Simulation summary

Task: estimate the r²SCAN+rVV10 result for C32H28CaO14PbS4 [C2/m].
Answer: area-normalized exfoliation energy 24.6 meV/Å^2, exfoliation energy 22 meV atom⁻¹ and single-layer ionisation potential 7.42 eV

Task: estimate the r²SCAN+rVV10 result for O₁₁Se₂Ta₂ [R-3m, rhombohedral].
Answer: area-normalized exfoliation energy 33.6 meV/Å^2, exfoliation energy 57 meV atom⁻¹, single-layer ionisation potential 9.48 eV and electron affinity E_EA of the free-standing monolayer 6.11 eV

Task: estimate the r²SCAN+rVV10 result for ordered InSe₀.₇₅S₀.₂₅ [Pmn2₁, orthorhombic].
Answer: area-normalized exfoliation energy 11.7 meV/Å^2, exfoliation energy 38 meV atom⁻¹, exfoliation energy from a more stable stacking 24.9 meV/Å^2 and single-layer ionisation potential 5.28 eV

Q: What does r²SCAN+rVV10 give for AuBa₂Zn [R3m, rhombohedral]?
A: The area-normalized exfoliation energy is 32.1 meV/Å^2, the exfoliation energy is 149 meV atom⁻¹, the density of states D(E_F) of the free-standing layer is 1.07 per eV per atom, the monolayer work function is 2.70 eV and the geometric thickness of one layer (without vdW radii) is 4.07 Å.

Task: estimate the r²SCAN+rVV10 result for Cr₅Ga₄Se₁₂ [P2/m, monoclinic].
Answer: area-normalized exfoliation energy 17.6 meV/Å^2

Q: What does r²SCAN+U+rVV10 give for F₂NiO₆S₂ [P-3, trigonal]?
A: The area-normalized exfoliation energy is 12.6 meV/Å^2.

Q: What does r²SCAN+rVV10 give for Na₂CaP₂S₆·8H₂O [C2/c, monoclinic]?
A: The area-normalized exfoliation energy is 34.2 meV/Å^2, the exfoliation energy is 69 meV atom⁻¹, the interlayer binding energy without relaxation of the isolated layer is 49.6 meV/Å^2 and the single-layer ionisation potential is 5.59 eV.

Task: estimate the r²SCAN+rVV10 result for Hf2Se5 [P21/m].
Answer: area-normalized exfoliation energy 22.4 meV/Å^2

Q: What does r²SCAN+rVV10 give for InCrS3 [Cmc21]?
A: The area-normalized exfoliation energy is 21.6 meV/Å^2, the exfoliation energy is 50 meV atom⁻¹, the vacuum level shift ΔE_vac across the layer is 0.02 eV and the geometric thickness of one layer (without vdW radii) is 6.49 Å.

Task: estimate the r²SCAN+rVV10 result for CrNiSe₂ [P2₁/c, monoclinic].
Answer: area-normalized exfoliation energy 22.6 meV/Å^2, exfoliation energy 67 meV atom⁻¹, monolayer work function 5.21 eV and net moment μ_net of the free-standing layer 2 μB per formula unit

Task: estimate the r²SCAN+D4 result for La₂Te₅ [Cmcm, orthorhombic].
Answer: area-normalized exfoliation energy 17.8 meV/Å^2 and non-dispersion part of the exfoliation energy 5.33 meV/Å^2

Task: estimate the optB86b-vdW result for PSe₄Y [P-1, triclinic].
Answer: area-normalized exfoliation energy 19.5 meV/Å^2

Q: What does r²SCAN+rVV10 give for BiHO₆Se₂ [Cc, monoclinic]?
A: The area-normalized exfoliation energy is 32.3 meV/Å^2, the exfoliation energy is 61 meV atom⁻¹, the interlayer binding energy without relaxation of the isolated layer is 48.6 meV/Å^2 and the vacuum level shift ΔE_vac across the layer is 0.67 eV.

Task: estimate the r²SCAN+rVV10 result for MnSe₂ [R-3m, rhombohedral].
Answer: area-normalized exfoliation energy 19.7 meV/Å^2, exfoliation energy 71 meV atom⁻¹, exfoliation energy from a more stable stacking 21.1 meV/Å^2 and monolayer work function 5.22 eV

Q: What does vdW-DF3-opt2 give for Te₅Ti [Cmcm, orthorhombic]?
A: The area-normalized exfoliation energy is 19.19 meV/Å^2.

Task: estimate the r²SCAN+rVV10 result for C₂₀H₂₀CdN₂O₈ [P-1, triclinic].
Answer: area-normalized exfoliation energy 19.1 meV/Å^2, exfoliation energy 41 meV atom⁻¹, single-layer ionisation potential 5.35 eV and electron affinity E_EA of the free-standing monolayer 3.39 eV